Computed values

| crystal | space group | theory | result |
|---|---|---|---|
| PtRh12Fe3 | No. 123 | r2SCAN | density of electronic states at εF 1.01 per eV per atom |
| MnRu2Ge | No. 225 | r2SCAN | average linear coefficient of thermal expansion (CTE) at 100 K 4.9 10⁻⁶/K; average linear coefficient of thermal expansion (CTE) at 200 K 7.7 10⁻⁶/K; average linear coefficient of thermal expansion (CTE) at room temperature 8.4 10⁻⁶/K; average linear coefficient of thermal expansion (CTE) at 400 K 8.7 10⁻⁶/K; average linear coefficient of thermal expansion (CTE) at 500 K 8.9 10⁻⁶/K; average linear coefficient of thermal expansion (CTE) at 700 K 9.1 10⁻⁶/K |
| AgCoF3 | R-3c | r2SCAN+U | magnetic moment per atom 0.00 Bohr magnetons per atom |
| V3O5B | No. 18 | HSE06 | size of the largest magnetic moment inside any vanadium atomic sphere 2.15 μB |